Computed values

Crystal, Functional, Remark, Result, experimental value
Cu(001) bonded to layered boron nitride-type BN(0001), r2SCAN+rVV10, this method failed its lab check, "reversible work per unit area to separate the interface into two free surfaces 0.46 J/m^2; effective work of adhesion min(W_sep, 2γ_metal) 0.46 J/m^2; contact angle 141 deg", "Cu on BN (cubic): work of adhesion 0.127 J/m² (polycrystal, liquid metal, high pressure high temperature contact, from solidified droplets, wetting angle)"
Pm-3m LaAlO3(110) on Fm-3m Cs2PbCl6(110), r2SCAN+rVV10, -, work per unit area to separate the interface into two free surfaces 0.42 J/m^2; smallest cross-interface atomic separation 2.72 Å; dipole-induced potential shift at the interface 0.49 eV, -
"I4/mcm Ta2Si(101) on P4/mbm V3B2(110), fit 3", r2SCAN+rVV10, -, work per unit area to separate the interface into two free surfaces 5.00 J/m^2; smallest cross-interface atomic separation 2.02 Å; work function difference (Ta2Si minus V3B2) -1.29 eV, -
fcc Co(111) grown on CaCu5-type YCo5(0001), r2SCAN+rVV10, -, work per unit area to separate the interface into two free surfaces 4.94 J/m^2; smallest cross-interface atomic separation 2.42 Å; work function difference (Co minus YCo5) 0.72 eV, -